Calculated properties

## ordered Ba0.5Sr0.5Al2 (F-43m, No. 216)
DFT-HSE06 results
E_f: -0.2 eV per atom

## CaTiN2 (Cmc21)
DFT-r2SCAN results
mass density: 3.49 g/cc
energy relative to competing phases: 34 meV/atom
cohesive energy of the solid: 5.69 eV per atom

## InGa2F9 (P321, No. 150)
DFT-r2SCAN results
remark: signs depend on the cell's orientation
lattice contribution to the linear electro-optic coefficient r41: -0.33 pm/V
lattice contribution to the linear electro-optic coefficient r11: 0.05 pm/V

## Na2SrTa2O7 (I4/mmm, No. 139)
DFT-r2SCAN results
m_h (∥ ab): 2.7 mₑ
hole effective mass along [001]: 7.7 mₑ

## YPd7Sb2 (I4/mmm, No. 139)
DFT-r2SCAN results
⟨q_Bader⟩(Y): 1.74 e
⟨q_Bader⟩(Pd): -0.41 e
⟨q_Bader⟩(Sb): 0.56 e

## Fe2MnSn (I4mm, No. 107)
DFT-r2SCAN results
DOS at the Fermi level (SOC included): 0.53 per eV per atom

## Ti2V4Si3C3 (C2/c, No. 15)
DFT-r2SCAN results
⟨ε_2^inter⟩ (800–2500 nm): 36

## AgTaSe3 (Cmcm)
DFT-HSE06 results
calculated band gap: 0.1 eV

## Ba3Al2HfO8 (P-3m1, No. 164)
DFT-r2SCAN results
elastic stiffness C11: 222 GPa
elastic stiffness C12: 65.2 GPa
elastic stiffness C13: 50.6 GPa
elastic stiffness C33: 231 GPa
elastic stiffness C44: 42.5 GPa
elastic stiffness C14: -12.9 GPa

## Sc2NiZn (P4/mmm, No. 123)
DFT-r2SCAN results
main component V_zz of the EFG tensor at Sc: 0.72 ×10²¹ V/m²
asymmetry parameter of the electric field gradient at Sc: 0.09
Sc quadrupolar coupling constant C_Q (absolute value): 3.85 MHz
maximum scandium nuclear quadrupole resonance (NQR) frequency: 0.824 MHz
main component V_zz of the EFG tensor at Ni: 0.98 ×10²¹ V/m²
asymmetry parameter of the electric field gradient at Ni: 0.00

## amorphous Si0.91Mg0.09OxNy (N/(N+O) = 0.82)
DFT-r2SCAN results
remark: a learned potential made the glass
zero-frequency dielectric constant: 8.349

## Y4Ta2Sn3C3 (C2/c)
DFT-r2SCAN results
E_f: -0.7 eV per atom